Computed values

crystal & space group & functional & result \\
\hline
Pd$_{4}$Pt$_{5}$In$_{4}$ & I4/m, #87 & r²SCAN & elastic constant (C16) 5.9 GPa \\
Cs$_{2}$Cd$_{3}$Te$_{4}$ & Ibam, #72 & r2SCAN+rVV10 & elastic constant (C11) 32.4 GPa; elastic constant (C12) 15.3 GPa; elastic constant (C13) 12.8 GPa; elastic constant (C22) 32.8 GPa; elastic constant (C23) 15.0 GPa; elastic constant (C33) 30.9 GPa \\
Na4MgSi2Se6 & C2 & r²SCAN & elastic constant (C46) 2.5 GPa \\
Mn6O5F7 & P1 & r2SCAN+U & elastic constant (C44) 51.7 GPa; elastic constant (C55) 56.9 GPa; elastic constant (C66) 63.5 GPa; elastic constant (C14) 3.2 GPa; elastic constant (C15) -22.5 GPa; elastic constant (C16) -43.8 GPa \\
Y$_{2}$Ni$_{2}$Pt & Immm, #71 & r²SCAN & elastic constant (C11) 185 GPa; elastic constant (C12) 127 GPa; elastic constant (C13) 80.1 GPa; elastic constant (C22) 150 GPa; elastic constant (C23) 100 GPa; elastic constant (C33) 153 GPa \\
FePtCu & Imm2, #44 & r²SCAN & elastic constant (C44) 105 GPa; elastic constant (C55) 46.5 GPa; elastic constant (C66) 102 GPa \\
Sr$_{2}$CuF$_{7}$ & C2/c, #15 & r²SCAN & elastic constant (C44) 4.4 GPa; elastic constant (C55) 9.5 GPa; elastic constant (C66) 19.4 GPa; elastic constant (C15) 0.2 GPa; elastic constant (C25) 4.8 GPa; elastic constant (C35) 2.7 GPa \\
Sc$_{2}$PtCuGa$_{4}$ & Amm2, #38 & r²SCAN & elastic constant (C11) 172 GPa; elastic constant (C12) 105 GPa; elastic constant (C13) 69.9 GPa; elastic constant (C22) 215 GPa; elastic constant (C23) 62.9 GPa; elastic constant (C33) 223 GPa \\